{"compound": "single-layer PtTe₂ contacted by 1T-TaS₂", "method": "r2SCAN+rVV10", "unrelaxed interfacial cleavage energy [J m-2]": 0.328, "interface distance d [Å]": 3.306, "contact work function [eV]": 5.205, "sheet-induced vacuum level shift [eV]": -0.445}
{"compound": "single-layer MoS₂ contacted by Re(0001)", "method": "r2SCAN+rVV10", "unrelaxed interfacial cleavage energy [J m-2]": 1.68, "interface distance d [Å]": 2.37, "contact work function [eV]": 5.06, "sheet-induced vacuum level shift [eV]": -0.337}
{"compound": "single-layer HfSe₂ contacted by Rh(100)", "method": "r2SCAN+rVV10", "unrelaxed interfacial cleavage energy [J m-2]": 1.47, "interface distance d [Å]": 2.19, "contact work function [eV]": 5.19, "sheet-induced vacuum level shift [eV]": -0.263}
{"compound": "single-layer BiOI contacted by W(100)", "method": "r2SCAN+rVV10", "remark": "the sheet didn't stay whole", "unrelaxed interfacial cleavage energy [J m-2]": 1.118, "interface distance d [Å]": 2.543, "contact work function [eV]": 4.223, "sheet-induced vacuum level shift [eV]": -0.106}
{"compound": "single-layer TiS₃ contacted by AuIn₂(111)", "method": "r2SCAN+rVV10", "unrelaxed interfacial cleavage energy [J m-2]": 0.539, "interface distance d [Å]": 2.75, "contact work function [eV]": 4.22, "sheet-induced vacuum level shift [eV]": 0.705}
{"compound": "single-layer ZrS₃ contacted by TiS₂", "method": "r2SCAN+rVV10", "unrelaxed interfacial cleavage energy [J m-2]": 0.274, "interface distance d [Å]": 3.262, "contact work function [eV]": 5.969, "sheet-induced vacuum level shift [eV]": -0.212}
{"compound": "single-layer WSSe (S side down) contacted by VN(100)", "method": "r2SCAN+rVV10", "unrelaxed interfacial cleavage energy [J m-2]": 0.624, "interface distance d [Å]": 2.858, "contact work function [eV]": 3.778, "sheet-induced vacuum level shift [eV]": -0.153}
{"compound": "single-layer GeS contacted by Tl(0001)", "method": "r2SCAN+rVV10", "unrelaxed interfacial cleavage energy [J m-2]": 0.480, "interface distance d [Å]": 3.02, "contact work function [eV]": 3.62, "sheet-induced vacuum level shift [eV]": 0.323}